Compound  Functional  E − E_initial [eV]
Si: the Si(001) surface with 1 B and 2 Si added, structure e9df77  Ours   (PBEsol)  -2.79